Crystal	Space group	System	Functional	Remark	Result
LuAgSe2	P212121	at 300 kelvin	r²SCAN	-	median MFP of heat-carrying phonons 26 nm; median vg of heat-carrying phonons 1.6 km s⁻¹; median lifetime of heat-carrying phonons 17 ps
ZrOTe	P4/nmm	at 600 kelvin	r2SCAN+rVV10	-	median MFP of heat-carrying phonons 24 nm; median vg of heat-carrying phonons 2.7 km s⁻¹; median lifetime of heat-carrying phonons 7.8 ps
AuInS2	P63/mmc	-	r²SCAN	-	modulus of rigidity 17.3 GPa; Young's modulus 47.9 GPa; Poisson coefficient 0.38; mass density 6.55 g/cm³; modulus of hydrostatic compression 58.8 GPa; universal anisotropic index 6.8
NdAu2In	Fm-3m	-	r²SCAN	-	wavelength of the reflectance dip 390 nm; R at the reflectance dip 40 %
Y3Bi2Te	Immm	-	r2SCAN+rVV10	-	ΔEf -1.30 eV per atom
SrNiF4	P21/c	-	r2SCAN+U and HSE06	-	strongest infrared line wavenumber 409 1/cm; intensity of the strongest infrared line 129 km/mol; sum of IR intensities 1274 km/mol; frequency of the highest polar LO mode 523 1/cm
Na4P3	Cmcm	at 300 K	r²SCAN	-	50% quantile of the κL-weighted phonon frequency distribution 66 1/cm; 90% quantile of the κL-weighted phonon frequency distribution 156 1/cm
Ag2Cr2VS6	C2/m	-	r²SCAN	-	convex hull distance ΔE_hull 46 meV atom⁻¹; cohesive energy of the solid 3.97 eV per atom; mass density 4.24 g/cm³
Ga3GeSbAs2	Imm2	(010) facet	r2SCAN+rVV10	-	γ_surf 0.70 J m-2
LaSbS2Br2	P21/c	Mg on La's site, site 4e at 0.38 0.62 0.26, in the growth that favours it most	r2SCAN+rVV10 with HSE06 band edges	further charges may be stable	formation energy ΔEf with the Fermi level at the center of the bandgap 1.02 eV
KSrY(BO3)2	P21/m	-	r²SCAN	-	hole eff. mass (b direction) 1.2 m_e; effective mass of holes in the [101] direction 1.4 m_e; hole mass 14° off [10−1] 6.3 m_e
CsErZnSe3	Cmcm	-	r2SCAN and r2SCAN+rVV10	-	frequency of the highest polar LO mode 247 1/cm
Ti4IrCu3	P4mm	-	MACE-MPA-0 (machine-learned potential)	-	elastic modulus C44 73.13 GPa; Poisson's ratio (Voigt–Reuss–Hill average) 0.342; longitudinal wave velocity of the polycrystalline aggregate 5.184 km s⁻¹; transverse wave speed cT in a polycrystalline solid 2.539 km s⁻¹; θD from the mean sound velocity 346.8 K
Bi2InS4Cl	C2/m	at 300 kelvin	r2SCAN+rVV10	-	κph 1.3 W/(m K); isotopically pure lattice thermal conductivity 1.3 W/(m K); lattice thermal conductivity κL for 100 nm grains 1.1 W/(m K); lattice thermal diffusivity 0.77 mm²/s; constant-volume volumetric heat capacity ρc_v 1.67 MJ/(m³ K); heat-capacity-weighted mean anharmonic linewidth relative to frequency (%) 4.2
C14H14CdN4S2	P21/c	-	r2SCAN+rVV10 shifted to the HSE06 gap	-	real part of the refractive index at 589 nm with the electric field 49° off the a axis 1.67; principal index of refraction at λ = 589 nm with vibration direction 37° from c 1.87; real part of the refractive index for E ∥ b at 589 nm 1.99
SrMg4Pd	Pmma	-	r²SCAN	-	R at λ = 450 nm 71 %; R at λ = 550 nm 69 %; R at λ = 633 nm 66 %; R at λ = 650 nm 66 %
Cs2Er2PuS6	C2/m	-	r2SCAN+rVV10	-	shortest Pu–S distance 2.69 Å; shortest Er–S distance 2.71 Å; shortest Cs–S distance 3.48 Å
CaLaNiAu	Amm2	-	r²SCAN	-	DOS(EF) 0.75 per eV per atom
Zn2SnSiP4	I-4	-	HSEsol	-	computed widest band gap in the vicinity of the Fermi level 1.872 eV; computed gap between the highest occupied and lowest unoccupied levels 1.872 eV
Ba4YPd3O12	R-3m	-	r²SCAN	-	cell volume per atom 14.8 A^3/atom
Nd(OH)2Br	P21/m	-	r²SCAN	-	self-trapped hole level depth 1.48 eV; STH binding energy 0.367 eV
ordered Ba0.75Ca0.25S	P4/mmm	-	r2SCAN+rVV10 shifted to the HSE06 gap	-	refractive index extrapolated to infinite wavelength 2.11; electronic part of the relative permittivity (εel) 4.46; refractive index at 589 nm 2.21; long-wavelength Δn 0.006; birefringence at 589 nm 0.008; Abbe coefficient 15
YPdPt4Al2	I4/mmm	-	r²SCAN	-	per-atom electron population of the occupied Al(3p) states 2.2; EF-referenced center of mass of the occupied Al 3p partial DOS -5.19 eV
CdHg2S2Se	C2	neutral sulfur-site vacancy (VS), relative to the pure elements, supercell of 24 atoms	PET-MAD-S 1.6+D3(BJ) (machine-learned potential)	-	ΔEf 1.71 eV
Sc2HfSe4	C2/m	-	r²SCAN	-	average Bader charge of Sc 1.67 e; average Bader charge of Hf 1.73 e; average Bader charge of Se -1.27 e
Nb2Co2InSb	I-42d	holes in the valence band	r2SCAN + spin-orbit coupling	The undoped crystal's own electrons and holes change the coefficient by 10 μV/K or more up to 10¹⁹ per cm³ at 900 K, and the second set's often at heavier doping and lower temperature too. Those values hang on the gap, and on giving electrons and holes the same relaxation time. HSE06 gives these bands a gap of 0.89 eV	300 K Seebeck coefficient when doped to 1e+18 carriers per cubic centimeter 424 μV/K; 300 K Seebeck coefficient when doped to 1e+19 carriers per cubic centimeter 237 μV/K; 300 K Seebeck coefficient when doped to 1e+20 carriers per cubic centimeter 109 μV/K; 300 K Seebeck coefficient when doped to 1e+21 carriers per cubic centimeter 54 μV/K
SrLaCuGaO5	Cm	-	r²SCAN	-	rms displacement of Cu along the a axis at 298 K 0.059 Å; rms vibrational amplitude of Cu in the b direction at 298 K 0.097 Å; √⟨u_c²⟩ of Cu at 298 K 0.059 Å; rms displacement of Ga along the a axis at 298 K 0.077 Å; rms vibrational amplitude of Ga in the b direction at 298 K 0.064 Å; √⟨u_c²⟩ of Ga at 298 K 0.078 Å
monoclinic HfO2	P21/c	Ca on Hf's site next to Sn on Hf's site	HSE	the host may rearrange around Ca_Hf–Sn_Hf(0)	metastable trap level Et − Ev (0/−1) 1.55 eV; metastable trap depth Ec − Et (0/−1) 4.14 eV
La2STeH2	P-3m1	+3% uniaxial strain along [1-100], other dimensions held	r²SCAN	-	computed band gap 2.07 eV
CaNi2Sb2	P4/nmm	-	HSE	-	density of electronic states g(E) within roughly 0.2 eV on either side of the Fermi level 0.376 states/eV per atom
TiV2O7	Pa-3	-	r²SCAN	-	computed band gap 2.40 eV
MgB2C2	Cmce	(001) surface, ending in half a plane of Mg over BC3, B6C2 and BC3	r²SCAN	-	work function Φ 3.74 eV